Calculated properties

r2SCAN meta-GGA gives Ni6Be5B (space group Cmmm) a hyperbolic bandwidth of 0.00 eV and an absorptive part ε_2 of the interband dielectric function averaged from 800 to 2500 nm of 21.
r2SCAN meta-GGA gives S2 Sc4 Te1 (space group Cmcm, No. 63) a ratio of absorption cross-section to particle volume for a small sphere suspended in water at wavelengths of 400 to 700 nm of 29 μm²/μm³ and a ratio of absorption cross-section to particle volume for a small sphere suspended in water at wavelengths of 700 to 1350 nm of 7.1 μm²/μm³.
HSE06 hybrid DFT predicts that Fe1 Ni2 Te6 (space group C2/m, No. 12) has a computed band gap of 0.00 eV.
HSE06 hybrid DFT predicts that B10 Ca1 O19 Pu2 (space group C2, No. 5) has a computed band gap of 3.63 eV.
WC predicts that CsIrS2 (space group R-3m) has a hole effective mass (harmonic mean over directions) of 0.729 m0.
r2SCAN + SOC predicts that Co9 Nb2 Zr1 (space group R-3m, No. 166) has a magnetic anisotropy energy density of 2.38 MJ/m³, a MCA energy of 0.26 meV per magnetic atom, an anisotropy field of 5.8 T, a hardness parameter κ of 1.69, a theoretical (BH)_max of 210 kJ/m³ and a spin part of the magnetisation of 1.03 T.
r2SCAN meta-GGA predicts that FrNaHgF6 (space group P312) has an energy above the convex hull of 22 meV per atom, a crystallographic density D_x of 4.76 g/cm3 and a SOC-corrected formation energy of -1.950 eV per atom.
r2SCAN meta-GGA gives Cu16 Y2 Zn1 (space group R3m, No. 160) a product of resistivity and electron mean free path along the least favourable axis of 12.4 ×10⁻¹⁶ Ω m².
HSE06 hybrid DFT gives Ge3 Pd4 Pt1 Sr2 (space group P-4m2, No. 115) a computed band gap of 0.00 eV.
r2SCAN+U+rVV10 gives CaMn2Cl6 (space group C2/m) a total magnetic moment per atom of 1.11 μB per atom.
r2SCAN with HSE06 band edges predicts that antisite As on the P sublattice in ordered BeSnAs1.5P0.5 (space group C2, No. 5) (growth conditions most conducive to defect formation) has a formation energy in the 0 charge state with the Fermi level at the valence band maximum of -0.03 eV.
r2SCAN meta-GGA gives Eu1 Gd1 H4 (space group P4/mmm, No. 123) an unsigned quadrupole coupling constant (QCC) of Gd of 80.9 MHz, a highest NQR transition frequency for Gd of 40.4 MHz, a H-site V_zz of 0.10 ×10²¹ V/m², a (V_xx − V_yy)/V_zz at the H site of 0.99, an unsigned quadrupole coupling constant (QCC) of H of 0.0070 MHz and a highest NQR transition frequency for H of 0.007 MHz.